Simulation summary

compound	symmetry	case	functional	remark	result
Li2In	Cmcm	-	r2SCAN meta-GGA	-	reflectance (450 nm) 47 %; reflectance (550 nm) 44 %; reflectance (633 nm) 50 %; reflectance (650 nm) 50 %
chalcopyrite CdSnAs2	I-42d	As on Cd's site, in the growth that favours it most	r²SCAN+rVV10 with HSE06 band edges	further charges may be stable	formation energy with Fermi level at valence band top (charge +3) 1.64 eV; formation energy with Fermi level at valence band top (charge +1) 1.04 eV
LaPt2B	P6222	holes	r²SCAN with spin–orbit coupling	The undoped crystal's own electrons and holes change the coefficient by 10 μV/K or more up to 10²¹ per cm³ at 300 K, up to 10²¹ at 600 K and up to 10²¹ at 900 K, and the second set's often at heavier doping and lower temperature too. Those values, of which some even have their sign reversed, hang on the overlap, and on giving electrons and holes the same relaxation time. r2SCAN can close a real gap. HSE06 gives these bands no gap	Seebeck coefficient at 900 K (doping 1e+18 per cm³) -3 μV/K; Seebeck coefficient at 900 K (doping 1e+19 per cm³) -3 μV/K; Seebeck coefficient at 900 K (doping 1e+20 per cm³) -3 μV/K; Seebeck coefficient at 900 K (doping 1e+21 per cm³) -1 μV/K
Ti5Si2As	I4/mcm	-	r2SCAN meta-GGA	-	formation energy -0.86 eV per atom
ZrNb2Sb	Cmcm	-	r2SCAN meta-GGA	-	formation energy -0.45 eV per atom
Sc4SiGe3O14	R-3m	-	HSE06 hybrid DFT	-	theoretical band gap 5.48 eV
Pt0.95Mo0.05Se2	P-3m1	configurationally random alloy	r²SCAN+rVV10	-	mean nearest neighbour distances (Pt–Se) 2.52 Å; mean nearest neighbour distances (Mo–Se) 2.60 Å
BaNiZn2	Cmcm	-	r2SCAN meta-GGA	-	plasma energy 4.1 eV; root mean square Fermi speed 0.51 ×10⁶ m/s; states of both spins at Fermi level 0.55 per eV per atom; electron phonon coupling lambda 0.46; transport electron phonon coupling 0.45; phonon energy below which half of the transport coupling lies 11 meV
MnPd5As	P4/mmm	spins 120° spiral	DFT (PBEsol)	-	density of states within about 0.4 eV of the Fermi level 0.437 states/eV per atom; largest spin moment on one atom 3.959 μB
SrPtIrO6	P312	-	r2SCAN meta-GGA	-	electron mass (in the ab plane) 4.8 m_e
RhPd6Au	P4/mmm	-	r2SCAN meta-GGA	-	states at the Fermi level 1.04 per eV per atom
SrScF5	Immm	-	r2SCAN meta-GGA	-	elastic constant (C11) 176 GPa; elastic constant (C12) 53.4 GPa; elastic constant (C13) 10.9 GPa; elastic constant (C22) 95.7 GPa; elastic constant (C23) 8.9 GPa; elastic constant (C33) 219 GPa